Computed values

We ran PET-MAD-S 1.6 (machine-learned potential) on TiVAl₆ in P4/mmm, tetragonal and found that its unit cell volume (8 atoms) is 119.9 Å³.
When AgCuMgSnTe₄ in I-4, tetragonal is calculated with r²SCAN+D3(BJ)-ATM, the unit-cell volume is 500.3 Å³ and the number of formula units Z is 2.
When η-TiNi3 in P63/mmc is calculated with rVV10, the unit cell volume is 190.7 Å³ and the number of atoms in the cell is 16.
We ran DFT-PBEsol on FeGa3 in P42/mnm and found that its unit-cell volume is 249.3 Å³ and its number of atoms in the cell is 16.